DFT results

* Ni3N (space group P6322), +2.4% biaxial strain in the (10-10) plane: PBEsol+DMFT γ$_{el}$ 8.936 mJ/(mol K²)
* PdLuGe (space group Imm2, No. 44): r2SCAN energy above the convex hull 0.0 meV/atom, cohesive energy (E$_{coh}$) 5.10 eV per atom, electronic DOS g(E$_F$) 0.33 per eV per atom, unrenormalised electronic heat capacity coefficient 2.34 mJ/(mol K²), crystallographic density D$_x$ 10.6 g/cc
* HgPdRh2O6 (space group Cmmm): r2SCAN energy above the convex hull 13 meV/atom, cohesive energy (E$_{coh}$) 4.01 eV per atom, electronic DOS g(E$_F$) 0.46 per eV per atom, unrenormalised electronic heat capacity coefficient 10.7 mJ/(mol K²), crystallographic density D$_x$ 8.76 g/cc, DFT+SOC formation energy -0.758 eV per atom
* Ir$_4$FeCa$_2$Ge$_3$ (space group P-4m2, No. 115): r2SCAN energy above the convex hull 12 meV/atom, cohesive energy (E$_{coh}$) 5.53 eV per atom, electronic DOS g(E$_F$) 0.34 per eV per atom, unrenormalised electronic heat capacity coefficient 8.0 mJ/(mol K²), crystallographic density D$_x$ 10.52 g/cc, DFT+SOC formation energy -0.612 eV per atom
* Co2Ag2Ru3 (space group Cm): PBEsol+DMFT γ$_{el}$ 45.038 mJ/(mol K²)
* Ti$_4$Sb$_3$ (space group I-43d, No. 220): r2SCAN, harmonic, at constant volume isochoric heat capacity at 298 K from r2SCAN harmonic lattice dynamics 165.2 J/(mol K)
* Au$_6$RhMg$_2$ (space group C2/m, No. 12): r2SCAN energy above the convex hull 41 meV/atom, cohesive energy (E$_{coh}$) 3.59 eV per atom, electronic DOS g(E$_F$) 0.35 per eV per atom, unrenormalised electronic heat capacity coefficient 7.29 mJ/(mol K²), crystallographic density D$_x$ 14.57 g/cc, DFT+SOC formation energy -0.332 eV per atom
* Cu$_3$TiZr$_2$ (space group P4/mmm, No. 123): PBEsol+DMFT γ$_{el}$ 23.322 mJ/(mol K²)
* Ga$_9$Al$_3$Mn$_4$ (space group P2/m, No. 10): PBEsol+DMFT γ$_{el}$ 64.03 mJ/(mol K²)
* InZnHf$_2$ (space group P4/mmm, No. 123): r2SCAN energy above the convex hull 51 meV/atom, cohesive energy (E$_{coh}$) 4.36 eV per atom, electronic DOS g(E$_F$) 0.79 per eV per atom, unrenormalised electronic heat capacity coefficient 7.44 mJ/(mol K²), crystallographic density D$_x$ 11.43 g/cc, DFT+SOC formation energy -0.215 eV per atom
* AgDySi (space group P-62m, No. 189): r2SCAN energy above the convex hull 0.0 meV/atom, electronic DOS g(E$_F$) 0.13 per eV per atom, unrenormalised electronic heat capacity coefficient 0.93 mJ/(mol K²), crystallographic density D$_x$ 8.34 g/cc
* Cu$_2$Ti$_3$Zr (space group P4mm, No. 99): r2SCAN energy above the convex hull 16 meV/atom, cohesive energy (E$_{coh}$) 4.69 eV per atom, electronic DOS g(E$_F$) 0.49 per eV per atom, unrenormalised electronic heat capacity coefficient 6.96 mJ/(mol K²), crystallographic density D$_x$ 6.19 g/cc
* PaSc$_2$K$_3$Se$_6$ (space group C2/m, No. 12): r2SCAN+rVV10 energy above the convex hull 23 meV/atom, cohesive energy (E$_{coh}$) 4.62 eV per atom, electronic DOS g(E$_F$) 0.52 per eV per atom, unrenormalised electronic heat capacity coefficient 14.8 mJ/(mol K²), crystallographic density D$_x$ 4.68 g/cc, DFT+SOC formation energy -1.765 eV per atom
* InMgN (space group Imma, No. 74): PET-MAD, harmonic, on a structure that the potential relaxed and DFT didn't ω$_{upper}$/ω$_{lower}$ of the lowest phonon gap (MLIP, 1 if none) 1, MLIP zero-point energy E$_{ZPE}$ 54.4 meV/atom, S$_{vib}$ (298 K, MLIP) 75.9 J/(mol K)
* MnNpO4 (space group Cmmm): r2SCAN+U energy above the convex hull 9 meV/atom, electronic DOS g(E$_F$) 0.05 per eV per atom, unrenormalised electronic heat capacity coefficient 0.72 mJ/(mol K²), crystallographic density D$_x$ 7.71 g/cc, DFT+SOC formation energy -2.864 eV per atom
* Ga$_3$Nb$_3$Ti$_7$Sb$_3$ (space group P-62m, No. 189): r2SCAN energy above the convex hull 77 meV/atom, cohesive energy (E$_{coh}$) 4.75 eV per atom, electronic DOS g(E$_F$) 0.61 per eV per atom, unrenormalised electronic heat capacity coefficient 23.0 mJ/(mol K²), crystallographic density D$_x$ 7.00 g/cc, DFT+SOC formation energy -0.484 eV per atom